Computed values

Formula, Space group, Case, Functional, Remark, Result
Ti2O3F, Pnnm, -, r2SCAN+U shifted to the HSE06 gap, -, calculated absorption onset relative to the band gap 0.39 eV; direct absorption onset at α = 10 μm⁻¹ 1.63 eV; direct contribution to the absorption coefficient at 589 nm 62 per μm; ideal solar cell efficiency for a 0.5 μm thick absorber with direct absorption only 21.4 %
Y4TiSi2O9F6, Cmcm, -, HSE, -, calculated band gap 4.58 eV
Mg2CdZnS4, #111, -, GGA-PBEsol, -, "softest optical mode frequency at q = 0 (negative if unstable) 67.65 cm^-1; one-third of the trace of the high-frequency dielectric tensor 5.051; n_avg (long-wavelength limit, mean over directions) 2.247; optical birefringence (extraordinary minus ordinary) -0.033"
ZrMo6O20, #2, -, rev-vdW-DF2, -, magnetization M 0.00 Bohr magnetons per atom
BaPd2Ga2, #15, -, r²SCAN, -, calculated band gap 0.00 eV
SrCu2InS4, #121, -, r²SCAN, -, CIELAB lightness L* 55; CIE 1976 a* coordinate 2; color parameter b* -2; CIELAB chroma C* 3
HfGaAl, #129, "(1 0 0) facet, 3.8 Å film", r2SCAN+SOC, doubtful: it includes the strain energy of another functional's geometry, E_surf 1.75 J m⁻²
Li2BeSiTe4, #82, -, r2SCAN+rVV10, -, convex hull distance ΔE_hull 7 meV/atom; cohesive energy 3.34 eV atom⁻¹; ρ 4.30 g/cm3; ΔHf (incl. SOC) -0.582 eV atom⁻¹
YMgAlSe4, #74, -, r2SCAN+rVV10 shifted to the HSE06 gap, -, na(589 nm) 2.69; refractive index at 589 nm for light polarized along b 2.61; index of refraction for c-polarized light (589 nm) 2.62
kagome metal CsTi3Bi5, -, -, r2SCAN+D3, -, C33 27.2 GPa; C44 12.6 GPa; C66 25.6 GPa
TlNbOBr4, C2, -, r2SCAN and r2SCAN+rVV10, -, largest component of the Pockels tensor 10.9 pm/V; maximum electro-optic figure of merit n³r 130 pm/V; maximum electro-optic figure of merit n³r/ε (ε along the field) 10.7 pm/V
Sr2Au3Ga4Si, #115, "(0 0 1) facet, outermost layer a half layer of Au, subsurface 2 Ga", r²SCAN, -, E_vac − EF 4.52 eV
CsRbCaFeH6, #156, -, optB88-vdW, -, electron effective mass 0.65 m₀
C93H7 glass (ρ = 2.508 g/cm³), -, -, r2SCAN+rVV10, a learned potential made the glass, harmonic specific heat at 500 K 1.30 J g⁻¹ K⁻¹; harmonic specific heat at 600 K 1.49 J g⁻¹ K⁻¹
LaIr2GaSi, #107, -, r²SCAN, -, interband contribution to ε2 at 0.5 eV 18; interband contribution to ε2 at 0.75 eV 20; interband contribution to ε2 at 1 eV 22; interband contribution to ε2 at 1.25 eV 16; interband contribution to ε2 at 1.5 eV 14; interband contribution to ε2 at 2 eV 17
ScTiN, #187, on the lattice of ScZrN, HSE12s, -, density of states within about 0.2 eV of the Fermi energy 0.365 states/eV per atom